Simulation summary

DFT-r2SCAN predicts that LaRh4In6 (I-42m) has a plasma energy ħω_p of 2.72 eV, an RMS Fermi velocity of 3.48 ×10⁵ m/s, a ρλ of 24.5 ×10⁻¹⁶ Ω m², a minimum plasma frequency of 2.23 eV, a largest intraband plasma frequency of 2.93 eV and a figure of merit ρλ along the optimal transport axis of 21.5 ×10⁻¹⁶ Ω m².
DFT-r2SCAN gives Cu3Ni (P4/mmm, no. 123) a plasma energy ħω_p of 6.45 eV, an RMS Fermi velocity of 5.89 ×10⁵ m/s, a ρλ of 7.31 ×10⁻¹⁶ Ω m², a minimum plasma frequency of 6.45 eV, a largest intraband plasma frequency of 6.46 eV and a figure of merit ρλ along the optimal transport axis of 6.81 ×10⁻¹⁶ Ω m².
DFT-r2SCAN predicts that Al3La2 (Fdd2, no. 43) has a plasma energy ħω_p of 2.11 eV, an RMS Fermi velocity of 2.21 ×10⁵ m/s, a ρλ of 27.2 ×10⁻¹⁶ Ω m², a minimum plasma frequency of 1.61 eV, a largest intraband plasma frequency of 2.51 eV and a figure of merit ρλ along the optimal transport axis of 19.3 ×10⁻¹⁶ Ω m².
r2SCAN+rVV10 gives PaHg3S2Cl6 (C2/m, no. 12) a plasma energy ħω_p of 0.68 eV, an RMS Fermi velocity of 1.28 ×10⁵ m/s, a ρλ of 263 ×10⁻¹⁶ Ω m², a minimum plasma frequency of 0.54 eV, a largest intraband plasma frequency of 0.83 eV and a figure of merit ρλ along the optimal transport axis of 169 ×10⁻¹⁶ Ω m².
DFT-r2SCAN gives Hf3NiRu2GaAl2 (Amm2) a plasma energy ħω_p of 3.27 eV, an RMS Fermi velocity of 3.48 ×10⁵ m/s, a ρλ of 17.4 ×10⁻¹⁶ Ω m², a minimum plasma frequency of 2.40 eV, a largest intraband plasma frequency of 4.53 eV and a figure of merit ρλ along the optimal transport axis of 9.28 ×10⁻¹⁶ Ω m².
DFT-r2SCAN gives YCu4Al8Si (I4/mmm) a plasma energy ħω_p of 4.60 eV, an RMS Fermi velocity of 7.90 ×10⁵ m/s, a ρλ of 19.6 ×10⁻¹⁶ Ω m², a minimum plasma frequency of 3.33 eV, a largest intraband plasma frequency of 5.13 eV and a figure of merit ρλ along the optimal transport axis of 16.3 ×10⁻¹⁶ Ω m².
DFT-r2SCAN gives AgRhY (P6_3/mmc, no. 194) a plasma energy ħω_p of 4.63 eV, an RMS Fermi velocity of 5.69 ×10⁵ m/s, a ρλ of 13.6 ×10⁻¹⁶ Ω m², a minimum plasma frequency of 4.09 eV, a largest intraband plasma frequency of 4.87 eV and a figure of merit ρλ along the optimal transport axis of 12.4 ×10⁻¹⁶ Ω m².
DFT-r2SCAN predicts that ZnMg14Si (P-6m2, no. 187) has a plasma energy ħω_p of 4.96 eV, an RMS Fermi velocity of 7.34 ×10⁵ m/s, a ρλ of 15.4 ×10⁻¹⁶ Ω m², a minimum plasma frequency of 4.82 eV, a largest intraband plasma frequency of 5.23 eV and a figure of merit ρλ along the optimal transport axis of 13.9 ×10⁻¹⁶ Ω m².
DFT-r2SCAN gives Ta2ZrB4 (Immm, no. 71) a plasma energy ħω_p of 4.06 eV, an RMS Fermi velocity of 7.06 ×10⁵ m/s, a ρλ of 22.5 ×10⁻¹⁶ Ω m², a minimum plasma frequency of 3.90 eV, a largest intraband plasma frequency of 4.37 eV and a figure of merit ρλ along the optimal transport axis of 19.0 ×10⁻¹⁶ Ω m².
DFT-r2SCAN predicts that Ir5Ni4Ta4 (I4/m, no. 87) has a plasma energy ħω_p of 2.52 eV, an RMS Fermi velocity of 2.71 ×10⁵ m/s, a ρλ of 23.1 ×10⁻¹⁶ Ω m², a minimum plasma frequency of 2.08 eV, a largest intraband plasma frequency of 3.24 eV and a figure of merit ρλ along the optimal transport axis of 14.5 ×10⁻¹⁶ Ω m².
DFT-r2SCAN predicts that CoIr2 (Cm) has a plasma energy ħω_p of 5.27 eV, an RMS Fermi velocity of 4.12 ×10⁵ m/s, a ρλ of 8.13 ×10⁻¹⁶ Ω m², a minimum plasma frequency of 4.35 eV, a largest intraband plasma frequency of 6.47 eV and a figure of merit ρλ along the optimal transport axis of 6.06 ×10⁻¹⁶ Ω m².
DFT-r2SCAN predicts that Co2Fe6Mn (C2/m, no. 12) has a plasma energy ħω_p of 5.13 eV, an RMS Fermi velocity of 4.31 ×10⁵ m/s, a ρλ of 11.2 ×10⁻¹⁶ Ω m², a minimum plasma frequency of 4.96 eV, a largest intraband plasma frequency of 5.32 eV and a figure of merit ρλ along the optimal transport axis of 10.3 ×10⁻¹⁶ Ω m².
DFT-r2SCAN predicts that Sn4PtPd2 (C2/m, no. 12) has a plasma energy ħω_p of 5.18 eV, an RMS Fermi velocity of 7.67 ×10⁵ m/s, a ρλ of 15.0 ×10⁻¹⁶ Ω m², a minimum plasma frequency of 4.04 eV, a largest intraband plasma frequency of 6.13 eV and a figure of merit ρλ along the optimal transport axis of 11.3 ×10⁻¹⁶ Ω m².
DFT-r2SCAN gives GaZnEr (P6_3mc, no. 186) a plasma energy ħω_p of 2.62 eV, an RMS Fermi velocity of 6.63 ×10⁵ m/s, a ρλ of 48.9 ×10⁻¹⁶ Ω m², a minimum plasma frequency of 1.61 eV, a largest intraband plasma frequency of 3.00 eV and a figure of merit ρλ along the optimal transport axis of 38.3 ×10⁻¹⁶ Ω m².
DFT-r2SCAN predicts that Sn6AuNi (R-3, no. 148) has a plasma energy ħω_p of 5.44 eV, an RMS Fermi velocity of 8.05 ×10⁵ m/s, a ρλ of 14.4 ×10⁻¹⁶ Ω m², a minimum plasma frequency of 5.33 eV, a largest intraband plasma frequency of 5.64 eV and a figure of merit ρλ along the optimal transport axis of 13.0 ×10⁻¹⁶ Ω m².
r2SCAN+U gives UBa6O8 (Fm-3m, no. 225) a plasma energy ħω_p of 0.98 eV, an RMS Fermi velocity of 2.35 ×10⁵ m/s, a ρλ of 129 ×10⁻¹⁶ Ω m² and a transport spin polarization P_t of 78 %.